{"formula": "L12 ScPd3", "sg": "Pm-3m", "xc": "r²SCAN", "superconducting temperature at other mu star (0.10) [K]": 0.00, "superconducting temperature at other mu star (0.16) [K]": 0.00}
{"formula": "LuRhAl", "sg": "Pnma", "xc": "r²SCAN", "superconducting temperature at other mu star (0.10) [K]": 1.3, "superconducting temperature at other mu star (0.16) [K]": 0.37}
{"formula": "CrB-type tungsten monoboride", "xc": "PBEsol + SOC", "superconducting temperature at other mu star (0.10) [K]": 8.0, "superconducting temperature at other mu star (0.16) [K]": 4.1}
{"formula": "AgSnY", "sg": "P6₃mc", "xc": "r²SCAN", "superconducting temperature at other mu star (0.10) [K]": 0.00, "superconducting temperature at other mu star (0.16) [K]": 0.00}